First-principles data

F9 K5 Pa1 [Cmc2_1] / r²SCAN / magnitude of the Pa spin magnetic moment with spin-orbit coupling: 0.76 μB / total ms (with SOC): 0.94 μB per formula unit
Rb2PuO5 [P4/mmm] / r²SCAN / magnitude of the Pu spin magnetic moment with spin-orbit coupling: 1.07 μB / magnitude of the O spin magnetic moment with spin-orbit coupling: 0.06 μB / total ms (with SOC): 1.73 μB per formula unit
BaSrCu3AmO7 [Pmm2] / r²SCAN+U / magnitude of the Am spin magnetic moment with spin-orbit coupling: 4.85 μB
Ag1 Cl6 Pb1 Pu1 [P4_2nm] / r²SCAN+U / magnitude of the Pu spin magnetic moment with spin-orbit coupling: 4.57 μB / total ms (with SOC): 4.85 μB per formula unit